DFT results

When a (101̄0)-oriented surface of trigonal Hf₂ScN₃ (space group No. 164) (film thickness 11.0 Å) is calculated with r2SCAN+SOC, the D(E) averaged from about 0.2 eV below to about 0.2 eV above EF is 0.260 states/eV per atom.
We ran HSE06 on orthorhombic Ag₂Ba₂O₅ (space group No. 55) and found that its calculated energy gap is 0.28 eV.